crystal, space group, functional, HSE06 hole DOS mass [m_0], "m*_DOS,e (HSE06) [m_0]"
P2Se5, "P21/c, #14", "HSE06 with spin-orbit coupling where it matters, at 300 K", 4.01, 3.01